Calculated properties

When InFeIr2 (Pm-3m) is calculated with PBEsol+DMFT, the maximum long-time d-shell magnetic moment in the paramagnetic phase is 2.896 Bohr magnetons and the max. instantaneous d moment is 3.060 Bohr magnetons.

When L10 AuCu (P4/mmm) (+2% uniaxial strain along [110], other dimensions held) is calculated with r²SCAN, the electronic DOS in a window of about ±0.2 eV centered on the Fermi energy is 0.292 states/eV per atom, the mean magnitude of the group velocity on the Fermi surface is 9.984 10⁵ m/s, the strain energy is 3.455 meV per atom and the σ (uniaxial, tension positive) is 3.675 GPa.

When V4SiC3 (P6_3/mmc) is calculated with r²SCAN, the shear modulus of elasticity is 154 GPa, the tensile modulus is 384 GPa, the Poisson's ratio ν is 0.25, the mass per unit volume is 5.52 g cm⁻³, the inverse volume compressibility is 253 GPa and the universal anisotropy factor A_U is 0.14.

When Mg15Zr (P-6m2) is calculated with r²SCAN, the free-carrier plasma energy without interband screening is 3.90 eV, the lowest of the three principal unscreened plasma energies is 3.23 eV, the lowest bulk plasmon energy is 11.29 eV, the plasmonic FOM (−Re ε/Im ε) at 633 nm is 1.3, the total solar absorptance of an opaque surface is 20 % and the fraction of daylight transmitted by a 10-nm-thick film is 20 %.

When Ca2NiCoN2 (P4_2/mnm) (double counting: fixed, bands: pbesol, kelvin: 600) is calculated with PBEsol+DMFT at 600 K with a fixed double counting, the relative DMFT spectral weight of the magnetic ions at the poorer gap edge (taken as 0 for no gap or a gap set by a wide band) is 0.00 %.

We ran vdW-DF2 on A15 V3Si (Pm-3n) (uniaxially strained by +1.5% along [111]) and found that its electronic DOS in a window of about ±0.2 eV centered on the Fermi energy is 1.611 states/eV per atom, its strain energy is 1.009 meV per atom and its σ (uniaxial, tension positive) is 2.031 GPa.

We ran r²SCAN on AuSbO4 (C2/c) and found that its average partial charge on gold by Bader partitioning is 1.27 e, its average partial charge on antimony by Bader partitioning is 2.91 e and its average partial charge on oxygen by Bader partitioning is -1.04 e.

We ran r²SCAN+rVV10 on AuSb5 (C2/m) and found that its number of electrons in occupied 5d states per Au atom is 9.6, its centroid of the occupied Au 5d PDOS (E_F = 0) is -4.76 eV, its number of electrons in occupied 5s states per Sb atom is 1.8, its centroid of the occupied Sb 5s PDOS (E_F = 0) is -9.23 eV, its number of electrons in occupied 5p states per Sb atom is 3.2 and its centroid of the occupied Sb 5p PDOS (E_F = 0) is -3.31 eV.

We ran r²SCAN+U on Rb3FeF6 (Fm-3m) (remark: has imaginary modes) and found that its most negative phonon frequency is -81 cm⁻¹ and its maximum phonon frequency is 543 cm⁻¹.

When a-Si0.68P0.26Y0.06O2.1 is calculated with r²SCAN+rVV10 (remark: a learned potential made the glass), the mass density ρ_m is 2.473 g cm⁻³, the tensile modulus is 60.226 GPa, the average cation coordination is 4.143, the mean bond length ⟨d⟩ is 1.652 Å and the formation energy E_f is -2.819 eV per atom.

We ran r²SCAN on ScInGe (Cmcm) and found that its stiffness coefficient c11 is 138 GPa, its stiffness coefficient c12 is 57.5 GPa, its stiffness coefficient c13 is 46.4 GPa, its stiffness coefficient c22 is 84.3 GPa, its stiffness coefficient c23 is 53.3 GPa and its stiffness coefficient c33 is 175 GPa.

We ran r²SCAN+rVV10 on C2/c ZrMo2O8(001) on P21/c SrNb2O6(010) and found that its ideal work of separation is 0.83 J m⁻², its shortest distance across the interface is 1.95 Å and its interface dipole is 0.74 eV.

We ran r²SCAN+rVV10 with HSE06 band edges on the Zr(Dy) defect in NaDySe2 (R-3m) (remark: further charges may be stable; 4f levels left out) and found that its (+1/0) thermodynamic transition level above the valence band edge is 1.92 eV and its (+1/0) thermodynamic transition level below the conduction band edge is 0.70 eV.

We ran r²SCAN+SOC on Ca3Al2Ge2 (Immm) (remark: The undoped crystal's own electrons and holes change the coefficient by 10 μV/K or more up to 10²¹ per cm³ at 300 K, up to 10²¹ at 600 K and up to 10²¹ at 900 K, and the second set's often at heavier doping and lower temperature too. Those values, of which some even have their sign reversed, hang on the overlap, and on giving electrons and holes the same relaxation time. r2SCAN can close a real gap. HSE06 gives these bands no gap) and found that its undoped electrical conductivity over relaxation time along the c axis at 300 K is 17 ×10¹⁸ per Ω m s, its undoped electrical conductivity over relaxation time along the c axis at 600 K is 17 ×10¹⁸ per Ω m s and its undoped electrical conductivity over relaxation time along the c axis at 900 K is 17 ×10¹⁸ per Ω m s.

When Nb2ZnC (P6_3/mmc) is calculated with PET-OMat-S (machine-learned potential), the wavenumber of the lowest-lying optical phonon at the Brillouin zone centre (negative if imaginary) is 58.72 cm⁻¹.

We ran r²SCAN+rVV10 on InSiTe3 (C2/m) and found that its energy above the ground-state hull is 0.0 meV per atom, its atomisation energy per atom is 3.29 eV per atom, its mass per unit volume is 5.52 g cm⁻³ and its spin-orbit-corrected formation energy per atom is -0.287 eV per atom.

We ran Boltzmann equation in r²SCAN, with Pb's mass set to 118.7 on PbCu2CdSeS3 (Cm) (temperature: 300, mass of: Pb, mass: 118.7) and found that its mean fractional linewidth ⟨Γ/ω⟩ at T = 300 K from the phonon BTE (r2SCAN, one element assigned a different mass) is 2.57 %, its relative coherence contribution to the lattice thermal conductivity at 300 K (BTE, r2SCAN, one element's mass changed) is 2.55 %, its relative weight of four-phonon processes in the scattering of heat-conducting phonons at 300 K after changing the mass of one atomic species (r2SCAN Boltzmann transport) is 17.1 % and its Λ_50 at 300 K (phonon BTE, r2SCAN, mass of one element changed) is 93.7 nm.

We ran r²SCAN+rVV10 on Na3AcNp2Te6 (C2/m) and found that its electron effective mass for density of states calculations is 0.66 m0, its CB effective density of states at 300 K is 1.3e+19 cm⁻³, its CB1–CB2 separation within the CBM spin channel is 0.21 eV, its energy offset to the CBM of the other spin channel is 0.35 eV, its valence-band hole effective mass is 0.83 m0 and its hole density-of-states effective mass is 0.54 m0.

We ran r²SCAN on V2Cr6Mn (C2/m) and found that its stiffness coefficient c11 is 261 GPa, its stiffness coefficient c12 is 35.3 GPa, its stiffness coefficient c13 is 44.9 GPa, its stiffness coefficient c22 is 275 GPa, its stiffness coefficient c23 is 21.9 GPa and its stiffness coefficient c33 is 270 GPa.

When BeZrIrAl (P4_2/mmc) is calculated with r²SCAN, the electronic DOS in a window of about ±0.4 eV centered on the Fermi energy is 0.375 states/eV per atom and the relative energy vs. F-43m ordering is 140.7 meV per atom.

When a neutral Fe vacancy in Fe4Co4Ni5 (I4/m) (26-atom cell) is calculated with vdW-DF2, the electronic DOS in a window of about ±0.4 eV centered on the Fermi energy is 1.028 states/eV per atom, the spin polarisation in the vicinity of the Fermi level is -51.79 %, the total spin magnetic moment of the cell is 36.92 Bohr magnetons and the maximum local spin moment is 2.672 Bohr magnetons.

We ran HSE on MgBi4O8 (P-1) and found that its average volume per atom is 15.2 A^3/atom.

We ran r²SCAN on Rb3H6TeO6Cl3 (R-3c) and found that its shear modulus of elasticity is 8.0 GPa, its tensile modulus is 20.9 GPa, its Poisson's ratio ν is 0.31, its mass per unit volume is 3.03 g cm⁻³, its inverse volume compressibility is 17.4 GPa and its universal anisotropy factor A_U is 0.70.

We ran r²SCAN with HSE06 band edges on the Va(O) defect in Ba2PtZrO6 (Fm-3m) (remark: further charges may be stable) and found that its 0–0 transition energy for electron capture starting from charge state +1 is 2.17 eV, its reorganization energy for electron capture by the q = +1 defect is 0.83 eV, its mean phonon energy of the q → q − 1 electron-capture transition with q = +1 is 54 meV, its lower bound on the electron–phonon coupling strength (Huang–Rhys S) for electron capture at defect charge +1 is 15.3, its classical CC-diagram barrier to nonradiative electron trapping by a defect of charge +1 is 0.54 eV and its emission maximum assuming radiative electron capture by a center of charge +1 is 1.34 eV.